Calculated properties

Q: What does r²SCAN with the coupling to phonons give for Ta₄N₅ (#87)?
A: The electronic heat capacity coefficient γ_el (r2SCAN functional) is 8.44 mJ/(mol K²).

Task: estimate the r²SCAN with the coupling to phonons result for Mo2Ga2C (P63/mmc).
Answer: electronic heat capacity coefficient γ_el (r2SCAN functional) 5.32 mJ/(mol K²)

Task: estimate the r²SCAN with the coupling to phonons result for NaAu4In2 (I4/mcm).
Answer: electronic heat capacity coefficient γ_el (r2SCAN functional) 8.32 mJ/(mol K²)

Q: What does r²SCAN with the coupling to phonons give for Zr₂CO (#15)?
A: The electronic heat capacity coefficient γ_el (r2SCAN functional) is 4.12 mJ/(mol K²).

Task: estimate the r²SCAN with the coupling to phonons result for ScCuGa₅ (#123).
Answer: electronic heat capacity coefficient γ_el (r2SCAN functional) 9.41 mJ/(mol K²)

Task: estimate the r²SCAN with the coupling to phonons result for ScHfC₂ (#166).
Answer: electronic heat capacity coefficient γ_el (r2SCAN functional) 6.04 mJ/(mol K²)

Q: What does r²SCAN with the coupling to phonons give for Ti₆ON (#163)?
A: The electronic heat capacity coefficient γ_el (r2SCAN functional) is 22.25 mJ/(mol K²).